DFT (r2SCAN) run on orthorhombic Mg3Ag3Zn2 (Immm, No. 71) finished: hull distance = 45 meV/atom, cohesive energy (E_coh) = 2.22 eV/atom, total DOS at the Fermi energy = 0.23 per eV per atom, unrenormalised electronic heat capacity coefficient = 4.40 mJ/(mol K²), mass per unit volume = 6.40 g/cm³
DFT (r2SCAN) run on TiCoGe (P-62m) finished: hull distance = 0.0 meV/atom, cohesive energy (E_coh) = 5.00 eV/atom, total DOS at the Fermi energy = 0.29 per eV per atom, unrenormalised electronic heat capacity coefficient = 2.07 mJ/(mol K²), mass per unit volume = 7.27 g/cm³
r2SCAN+rVV10 run on monoclinic PtV5Te12 (Cm, No. 8) finished: hull distance = 107 meV/atom, cohesive energy (E_coh) = 3.80 eV/atom, total DOS at the Fermi energy = 0.45 per eV per atom, unrenormalised electronic heat capacity coefficient = 19.1 mJ/(mol K²), mass per unit volume = 6.95 g/cm³, formation energy E_f calculated with spin–orbit coupling (SOC) = -0.416 eV/atom
DFT (r2SCAN) run on orthorhombic Nb12Zn3Sn (Pmmm, No. 47) finished: hull distance = 68 meV/atom, cohesive energy (E_coh) = 5.36 eV/atom, total DOS at the Fermi energy = 1.06 per eV per atom, unrenormalised electronic heat capacity coefficient = 39.8 mJ/(mol K²), mass per unit volume = 8.49 g/cm³, formation energy E_f calculated with spin–orbit coupling (SOC) = -0.061 eV/atom